DFT results

C-type FeP3O9 was studied in r2SCAN+U, where its energy above hull equals 0.0 meV/atom and its density equals 3.05 g/cm³. As measured, FeP3O9 (amorphous) has a density of 2.8 g/cm³ (melt-quenched glass).

amorphous Al0.61Nb0.22Hf0.17O1.805 was studied in r2SCAN+rVV10 (remark: a learned potential made the glass), where its density equals 4.847 g/cm³, its Young's modulus equals 135.871 GPa, its mean coordination of the cations equals 5.088, its mean bond length equals 1.912 Å and its formation energy equals -3.207 eV/atom.

Within DD-r2SCANH with spin-orbit coupling, Cu2ZnSiSeS3 in Cm is found to have an excess of the least direct gap over the band gap by DD-r2SCANH of 0.00 eV.

Holes in Ga2GeO5 in Cmcm was studied in r2SCAN + SOC, where its Seebeck coefficient at 600 K (doping 1e+18 per cm³) equals 758 μV/K, its Seebeck coefficient at 600 K (doping 1e+19 per cm³) equals 560 μV/K, its Seebeck coefficient at 600 K (doping 1e+20 per cm³) equals 363 μV/K and its Seebeck coefficient at 600 K (doping 1e+21 per cm³) equals 179 μV/K.